Compound	Symmetry	Method	Result
trigonal Ga2TeSe	P3m1, #156	PBE+D3(BJ)	unit cell volume 434.7 Å³; number of formula units Z 4
LaRhTe	F-43m	r²SCAN+rVV10	unit cell volume (12 atoms) 302.2 Å³
trigonal TaWN	P3m1, #156	PET-OMAD-S (machine-learned potential)	unit cell volume (Z = 1) 37.70 Å³
monoclinic zirconia (ZrO2)	C2/m, #12	PET-OMat-S+D3(BJ) (machine-learned potential)	unit cell volume 357.7 Å³; number of formula units Z 8
Sc3Ru	Immm	DFT (r2SCAN)	cell volume V (8 atoms) 162.9 Å³; volume per atom 20.36 Å³
elpasolite Cs2LiLuCl6	-	DFT (r2SCAN)	cell volume 1126 Å³; number of atoms in the cell 40
hexagonal Y6IrSn2	P-62m, #189	DFT (r2SCAN)	unit-cell volume (Z = 1) 249.1 Å³
tetragonal Na2BiOF5	I4mm, #107	DFT (r2SCAN)	cell volume 300.4 Å³; number of formula units Z 2